Calculated properties

According to DFT (r2SCAN), N2PSZr4 in P-6m2 has a main component Vzz of the EFG tensor at P of -0.39 ×10²¹ V/m², an asymmetry parameter of the electric field gradient at P of 0.00, a main component Vzz of the EFG tensor at N of 0.01 ×10²¹ V/m², a main component Vzz of the EFG tensor at S of 3.20 ×10²¹ V/m², an asymmetry parameter of the electric field gradient at S of 0.00 and a size of the S NMR quadrupolar coupling CQ of 5.38 MHz. According to DFT (r2SCAN), MgRuSc in Cmcm has a main component Vzz of the EFG tensor at Sc of 2.01 ×10²¹ V/m², an asymmetry parameter of the electric field gradient at Sc of 0.69, a size of the Sc NMR quadrupolar coupling CQ of 10.7 MHz, a position of the highest-frequency peak in the scandium NQR spectrum of 2.17 MHz, a main component Vzz of the EFG tensor at Mg of 0.93 ×10²¹ V/m² and an asymmetry parameter of the electric field gradient at Mg of 0.96. At the DFT (r2SCAN) level, CaIrO6Zr in P-31c shows a main component Vzz of the EFG tensor at Ca of -0.43 ×10²¹ V/m², an asymmetry parameter of the electric field gradient at Ca of 0.22, a size of the Ca NMR quadrupolar coupling CQ of 0.420 MHz, a position of the highest-frequency peak in the calcium NQR spectrum of 0.090 MHz, a main component Vzz of the EFG tensor at Zr of 6.33 ×10²¹ V/m² and an asymmetry parameter of the electric field gradient at Zr of 0.02. At the DFT (r2SCAN) level, B2Pd7Sr3 in R-3m shows a main component Vzz of the EFG tensor at B of -0.47 ×10²¹ V/m², an asymmetry parameter of the electric field gradient at B of 0.00, a size of the B NMR quadrupolar coupling CQ of 0.463 MHz and a position of the highest-frequency peak in the boron NQR spectrum of 0.232 MHz. According to DFT (r2SCAN), LiO6OsPr2 in P2_1/c has a main component Vzz of the EFG tensor at Li of -0.058 ×10²¹ V/m², a size of the Li NMR quadrupolar coupling CQ of 0.056 MHz and a position of the highest-frequency peak in the lithium NQR spectrum of 0.029 MHz. According to DFT (r2SCAN), Hg2La in P6/mmm has a main component Vzz of the EFG tensor at La of 6.22 ×10²¹ V/m², an asymmetry parameter of the electric field gradient at La of 0.00, a size of the La NMR quadrupolar coupling CQ of 31.0 MHz and a position of the highest-frequency peak in the lanthanum NQR spectrum of 6.64 MHz. According to DFT (r2SCAN), LaTa(PO4)2(SO4) in Cc has a main component Vzz of the EFG tensor at La of 20.8 ×10²¹ V/m², an asymmetry parameter of the electric field gradient at La of 0.47, a size of the La NMR quadrupolar coupling CQ of 104 MHz, a position of the highest-frequency peak in the lanthanum NQR spectrum of 21.7 MHz, a main component Vzz of the EFG tensor at Ta of -20.5 ×10²¹ V/m² and an asymmetry parameter of the electric field gradient at Ta of 0.44. According to r2SCAN+rVV10, CsCuS4 in P2_12_12_1 has a main component Vzz of the EFG tensor at Cs of -5.17 ×10²¹ V/m², an asymmetry parameter of the electric field gradient at Cs of 0.78, a size of the Cs NMR quadrupolar coupling CQ of 0.428 MHz, a position of the highest-frequency peak in the cesium NQR spectrum of 0.086 MHz, a main component Vzz of the EFG tensor at Cu of -2.75 ×10²¹ V/m² and an asymmetry parameter of the electric field gradient at Cu of 0.53. At the r2SCAN+rVV10 level, I3In2K in I4/mmm shows a main component Vzz of the EFG tensor at K of 0.111 ×10²¹ V/m², an asymmetry parameter of the electric field gradient at K of 0.00, a size of the K NMR quadrupolar coupling CQ of 0.162 MHz, a position of the highest-frequency peak in the potassium NQR spectrum of 0.081 MHz, a main component Vzz of the EFG tensor at In of 0.56 ×10²¹ V/m² and an asymmetry parameter of the electric field gradient at In of 0.00. At the DFT (r2SCAN) level, Ce3NiPb2Pt2Sn in Amm2 shows a main component Vzz of the EFG tensor at Pb of 21.3 ×10²¹ V/m² and an asymmetry parameter of the electric field gradient at Pb of 0.54. At the r2SCAN+rVV10 level, AgBiSbS4 in Imma shows a main component Vzz of the EFG tensor at Ag of 2.84 ×10²¹ V/m², an asymmetry parameter of the electric field gradient at Ag of 0.31, a main component Vzz of the EFG tensor at Bi of 8.25 ×10²¹ V/m², an asymmetry parameter of the electric field gradient at Bi of 0.62, a size of the Bi NMR quadrupolar coupling CQ of 84.2 MHz and a position of the highest-frequency peak in the bismuth NQR spectrum of 13.6 MHz. According to DFT (r2SCAN), Pd2Ag3Au4 in C2/m has a main component Vzz of the EFG tensor at Pd of -1.11 ×10²¹ V/m², a size of the Pd NMR quadrupolar coupling CQ of 17.7 MHz and a position of the highest-frequency peak in the palladium NQR spectrum of 5.21 MHz.